Computed values

Hf4NiGe [I422], neutral Hf-on-Ni antisite, 24-atom cell; PBEsol; DOS within ~0.4 eV of EF 0.998 states/eV per atom
PtSe₄Ta [P3̄m1], 1 + 1 superlattice; LDA; DOS within ~0.4 eV of EF 0.358 states/eV per atom
Pt [Fm3̄m]; LDA; DOS within ~0.4 eV of EF 1.540 states/eV per atom
As₂La₆PSb₃ [C2/m]; HSE06; DOS within ~0.4 eV of EF 0.095 states/eV per atom
CuPt₁₄Ta [P4/mmm]; r2SCAN+SOC; DOS within ~0.4 eV of EF 0.965 states/eV per atom
IrLaZn [P6̄2m]; LAK; DOS within ~0.4 eV of EF 0.467 states/eV per atom
CaCu₂In [Pmma], neutral O interstitial (Oᵢ), 32-atom cell; r2SCAN+D4; DOS within ~0.4 eV of EF 0.360 states/eV per atom
TiCuSb [I4/mmm], neutral Cu interstitial, 30-atom cell; r²SCAN; DOS within ~0.4 eV of EF 0.606 states/eV per atom
W2TiMoSi4 [Pmm2]; r²SCAN; DOS within ~0.4 eV of EF 0.462 states/eV per atom
AuCu₆Sn₅ [P6̄m2], neutral missing Sn atom (VSn) (site 3 of 3), 36-atom cell; r²SCAN; DOS within ~0.4 eV of EF 0.357 states/eV per atom
Ag₂GaSnSr [Imm2], neutral missing Sr atom (VSr), 25-atom cell; HISS; DOS within ~0.4 eV of EF 0.309 states/eV per atom
GePdPt [P6₃mc]; HSE06; DOS within ~0.4 eV of EF 0.257 states/eV per atom